DFT results

compound & symmetry & functional & remark & result \\
\hline
tetragonal YNi$_4$In$_8$ & #139 & DFT-PBE & - & cell volume 495.3 Å³; number of formula units Z 2 \\
cotunnite-type thorium disulfide & - & MS2 & - & cell volume V (12 atoms) 266.2 Å³ \\
monoclinic tin ditelluride & #14 & rVV10 & - & unit cell volume 442.8 Å³; number of formula units Z 4 \\
orthorhombic YbRu$_2$Al$_{10}$ & #63 & DFT-r2SCAN & - & unit cell volume 833.6 Å³; number of formula units Z 4; volume per atom 16.03 Å³ \\
orthorhombic TaW$_2$Al & #71 & HISS & doubtful: it relaxed to a cell whose proportions differ from the given one's by over 8% & cell volume V (Z = 2) 130.1 Å³ \\
rhombohedral Mg$_2$AsPSe$_6$ & #146 & r²SCAN+D3(BJ) & - & volume of the conventional unit cell (hexagonal axes, Z = 3) 727.0 Å³; volume per atom 24.23 Å³ \\
rhombohedral HfZrC$_2$ & #166 & DFT-PBEsol & - & cell volume V (hexagonal axes) 149.9 Å³; number of atoms in the cell 12 \\
cubic Hf$_6$Os$_7$Ga$_{16}$ & #225 & DFT-r2SCAN & - & cell volume V (Z = 4) 1862 Å³ \\
trigonal CoPt$_3$Ni$_2$Si$_3$ & #156 & DFT-r2SCAN & - & conventional cell volume (Z = 1) 126.9 Å³ \\
tetragonal YSc$_2$InN$_4$ & #119 & DFT (LDA) & - & volume of the unit cell 193.1 Å³; number of formula units Z 2 \\
monoclinic In$_5$AlSb$_6$ & #6 & PET-MAD-S 1.6 (machine-learned potential) & - & volume of the conventional unit cell (12 atoms) 407.9 Å³; volume per atom 33.99 Å³ \\
rhombohedral strontium nitride bromide & #166 & r²SCAN+rVV10 & - & unit-cell volume (hexagonal axes) 289.7 Å³; number of atoms in the cell 12 \\
orthorhombic InGa$_2$N$_2$As & #44 & DFT-HSE06 & - & volume of the unit cell (12 atoms) 191.1 Å³ \\
monoclinic Hg$_5$Se$_2$Te$_3$ & #8 & Stillinger-Weber (force field) & - & cell volume 627.6 Å³; number of formula units Z 2 \\
rhombohedral ZnInPSe & #160 & WC & - & conventional cell volume (hexagonal axes, 12 atoms) 293.8 Å³ \\
rhombohedral Sn$_2$Si$_3$C$_5$ & #160 & rev-vdW-DF2 & - & unit cell volume (hexagonal axes, 30 atoms) 399.8 Å³ \\
tetragonal BaSn$_3$ & #139 & DFT-r2SCAN & - & cell volume 1020 Å³; number of formula units Z 8 \\
vacancy-ordered double perovskite Rb2TeBr6 & Fm-3m & DFT-r2SCAN & - & unit-cell volume 1282 Å³; number of formula units Z 4 \\
triclinic KB$_3$S$_5$ & #1 & r²SCAN+D3(BJ) & - & conventional cell volume 180.8 Å³; number of atoms in the cell 9 \\
cubic AuHg$_3$ & #223 & DFT-PBEsol & - & cell volume 167.1 Å³; number of atoms in the cell 8 \\
monoclinic Co$_2$Pt$_3$Ni$_3$ & #8 & EAM (force field) & - & unit cell volume 198.6 Å³; number of formula units Z 2 \\
tetragonal Cs$_3$Ca$_2$H$_7$ & #139 & DFT-PBE & - & conventional cell volume (Z = 2) 531.1 Å³; volume per atom 22.13 Å³ \\
Al8CoPtNi2 & C2/m & PET-OMat-S (machine-learned potential) & - & volume of the unit cell (Z = 2) 335.3 Å³; volume per atom 13.97 Å³ \\
tetragonal LaBiTe & #129 & DFT-r2SCAN & - & cell volume (6 atoms) 198.6 Å³ \\